## tetragonal Mg₂Cd₃Se₅ (I4̄m2)
r2SCAN + spin-orbit coupling results
Seebeck coefficient S_a of the undoped material at 900 K: -723 μV/K
c-axis Seebeck coefficient α_c (undoped, T = 900 K): -908 μV/K

## orthorhombic SrCaMgAs₂ (Cmc2₁)
HSE06 + spin-orbit coupling results
Seebeck coefficient S_a of the undoped material at 900 K: -730 μV/K
Seebeck tensor component S_bb at 900 K without doping: -145 μV/K
c-axis Seebeck coefficient α_c (undoped, T = 900 K): 444 μV/K

## orthorhombic Ba₃CaGe₂ (Ibam)
r2SCAN + spin-orbit coupling results
remark: The undoped crystal's own electrons and holes change the coefficient by 10 μV/K or more up to 10¹⁸ per cm³ at 300 K, up to 10¹⁹ at 600 K and up to 10²⁰ at 900 K, and the second set's often at heavier doping and lower temperature too. Those values, of which some even have their sign reversed, hang on the gap, and on giving electrons and holes the same relaxation time. r2SCAN usually makes a gap too narrow. HSE06 gives these bands a gap of 0.33 eV
Seebeck coefficient S_a of the undoped material at 300 K: -157 μV/K
Seebeck coefficient S_a of the undoped material at 600 K: -58 μV/K
Seebeck coefficient S_a of the undoped material at 900 K: -28 μV/K
Seebeck tensor component S_bb at 600 K without doping: 48 μV/K

## monoclinic Sr₅CaTe₆ (C2/m)
r2SCAN + spin-orbit coupling results
900 K thermoelectric power (TEP) without doping: -295 μV/K

## IrPTe (Pbca)
HSE06 + spin-orbit coupling results
900 K thermoelectric power (TEP) without doping: -120 μV/K

## Ag5VO4F2 (Amm2)
r2SCAN + spin-orbit coupling results
remark: The undoped crystal's own electrons and holes change the coefficient by 10 μV/K or more up to 10¹⁹ per cm³ at 900 K, and the second set's often at heavier doping and lower temperature too. Those values hang on the gap, and on giving electrons and holes the same relaxation time. r2SCAN usually makes a gap too narrow. HSE06 gives these bands a gap of 1.97 eV
Seebeck coefficient S_a of the undoped material at 600 K: -103 μV/K
Seebeck coefficient S_a of the undoped material at 900 K: -95 μV/K
Seebeck tensor component S_bb at 600 K without doping: -867 μV/K
Seebeck tensor component S_bb at 900 K without doping: -612 μV/K
c-axis Seebeck coefficient α_c (undoped, T = 600 K): -3 μV/K
c-axis Seebeck coefficient α_c (undoped, T = 900 K): -97 μV/K